Crystal & Symmetry & Functional & Calculated bandgap energy [eV] \\
\hline
tetragonal Hg3BeTe4 & I-42m & r²SCAN+rVV10 & 0.45 \\